Computed values

BiInS3 [No. 11], biaxial ε∥ = +0.8%, (010) plane
functional: DFT (PBEsol)
lowest optical phonon at the zone centre (negative if imaginary): 40.71 cm⁻¹
mean electronic relative permittivity: 10.10
long-wavelength refractive index (mean over directions): 3.178

Cs2NaFeF6 [No. 225]
functional: r2SCAN+U
mean on site force constant (Cs): 55 N/m
mean on site force constant (Na): 36 N/m
mean on site force constant (Fe): 315 N/m
mean on site force constant (F): 85 N/m

Ca3Zr2SnN6 [No. 12]
functional: DFT (r2SCAN)
shear modulus: 115 GPa
Young's modulus: 281 GPa
Poisson ratio: 0.22
density: 5.28 g/cm³
hydrostatic bulk modulus: 167 GPa
universal anisotropy index: 0.06

HfZrCN [No. 123]
functional: hybrid DFT (HSE06)
remark: doubtful: it includes the strain energy of another functional's geometry
energy of formation: -1.53 eV/atom

BaSrVS4 [No. 11]
functional: r2SCAN+rVV10
elastic constant (C44): 19.4 GPa
elastic constant (C55): 27.2 GPa
elastic constant (C66): 8.7 GPa
elastic constant (C15): -18.9 GPa
elastic constant (C25): -1.6 GPa
elastic constant (C35): 6.9 GPa

CuMgTi(PO4)3 [R3c]
functional: DFT (r2SCAN)
quadrupole coupling size (Mg): 4.98 MHz
highest NQR line (Mg): 1.50 MHz
field gradient Vzz (Ti): 0.22 ×10²¹ V/m²
field gradient's asymmetry (Ti): 0.00
quadrupole coupling size (Ti): 1.29 MHz
highest NQR line (Ti): 0.276 MHz

ordered In0.25Al0.25Ga0.5Te0.25Se0.75 [No. 8], biaxial ε∥ = +0.8%, (100) plane
functional: PET-MAD-S 1.6+D3(BJ) (machine-learned potential)
remark: without LO-TO splitting
top optical phonon: 374 cm-1

MnFe2Zn6 [No. 12]
functional: DFT (r2SCAN)
net moment: 0.96 μB/atom

SrPt2CuSi2 [No. 164]
functional: DFT (r2SCAN)
theoretical band gap: 0.00 eV

Cu3In4 [No. 65], lattice fixed to that of Rh3In4
functional: hybrid DFT (HSE06)
density of states within about 0.2 eV of the Fermi level: 0.253 states/eV per atom

Ca2AuZn2As3 [No. 194]
functional: DFT (r2SCAN)
states at the Fermi level per eV per atom of its element (Ca 3d): 0.018
states at the Fermi level per eV per atom of its element (Au 5d): 0.019
states at the Fermi level per eV per atom of its element (Zn 3d): 0.00
states at the Fermi level per eV per atom of its element (As 4s): 0.006
states at the Fermi level per eV per atom of its element (As 4p): 0.024

NiMnF6 [No. 148], XPS Mn 2p signal, reference: ferromagnetic MnP, in space group 62
functional: DFT (r2SCAN)
initial state part of the shift: 1.25 eV

non-crystalline La0.1818Si0.1818O0.6364, As_Si center
functional: hybrid DFT (HSE06)
remark: this method failed its lab check; a learned potential made the glass
standard deviation over sites of the transition level above valence band (+1/0): 0.43 eV
standard deviation over sites of the transition level above valence band (0/-1): 0.42 eV
standard deviation over sites of the transition level above valence band (+1/-1): 0.36 eV

Co4Pt3 [No. 139]
functional: DFT (r2SCAN)
nearest neighbours (Co–Co): 2.45 Å
nearest neighbours (Co–Pt): 2.62 Å

KAuCO3 [Ibca]
functional: DFT (r2SCAN)
volume: 14.5 Å³/atom

tetragonal AlInAs2(001) [zincblende (100)] grown on chalcopyrite CuAlTe2(001), coincidence cell 4
functional: r2SCAN+rVV10
shortest distance across: 2.37 Å

Sr6ZnGa [No. 65]
functional: SevenNet-l3i5 (machine-learned potential)
shear modulus (Hill average): 11.04 GPa
Young's modulus (Hill average): 27.30 GPa
Poisson's ratio (Hill average): 0.237
longitudinal speed of sound in a polycrystal: 3.180 km/s
transverse speed of sound in a polycrystal: 1.867 km/s
elastic Debye temperature: 175.4 K

CoPtCu [No. 129]
functional: r2SCAN+SOC
spin magnetisation: 0.68 T

Ca8Si11 [No. 44]
functional: DFT (r2SCAN)
interband ε2 (3 eV): 13
interband ε2 (5 eV): 8.1

Ag2CdSiSeS3 [No. 8], neutral Va_Ag center, Ag-rich
functional: DFT (r2SCAN)
unrelaxed formation energy: 0.97 eV

Co2PdZn2 [No. 92]
functional: r2SCAN+DMFT at 600 K with a fixed double counting
magnetic ions' share of the states at the poorer edge of the gap by DMFT, taken as 0 if there is no gap or a wide band sets it: 0.00 %

Bi3Te2Se2 (110) surface [No. 12], 8.3 Å thick film
functional: hybrid DFT (HSE06)
surface electron affinity: 4.17 eV

Zn2InGa2As3Te2 [No. 5]
functional: r2SCAN+rVV10
bulk modulus: 61 GPa

2D heterostructure HfNI/MoSeS
functional: r2SCAN+rVV10
binding energy: 16.52 meV/Å²
spacing: 3.549 Å
interface dipole: -0.13 eV